DFT results

- two-layer HfS₃ slab: r²SCAN+rVV10 layer-breathing force constant per unit area (Kz) 64.7 GPa/nm, shear-mode force constant per unit area 19.6 GPa/nm, vertical separation Δz from the lower layer's top atom to the upper layer's bottom atom 3.04 angstrom
- two-layer Pt₂TlSe₃ slab: r²SCAN+rVV10 (remark: this method failed a lab check: normal stiffness) layer-breathing force constant per unit area (Kz) 68.1 GPa/nm
- two-layer Ta₂CS₂ slab: r²SCAN+rVV10 layer-breathing force constant per unit area (Kz) 79.7 GPa/nm, shear-mode force constant per unit area 20.3 GPa/nm, vertical separation Δz from the lower layer's top atom to the upper layer's bottom atom 3.058 angstrom
- bilayer TaTe4Cl: r²SCAN+rVV10 layer-breathing force constant per unit area (Kz) 48.7 GPa/nm, shear-mode force constant per unit area 15.5 GPa/nm, vertical separation Δz from the lower layer's top atom to the upper layer's bottom atom 2.05 angstrom
- two-layer NbOsSe₄ slab: r²SCAN+rVV10 layer-breathing force constant per unit area (Kz) 58.7 GPa/nm, shear-mode force constant per unit area 20.9 GPa/nm, vertical separation Δz from the lower layer's top atom to the upper layer's bottom atom 2.666 angstrom
- two-layer PtTe slab: r²SCAN+rVV10 layer-breathing force constant per unit area (Kz) 108 GPa/nm, shear-mode force constant per unit area 42.8 GPa/nm, vertical separation Δz from the lower layer's top atom to the upper layer's bottom atom 2.74 angstrom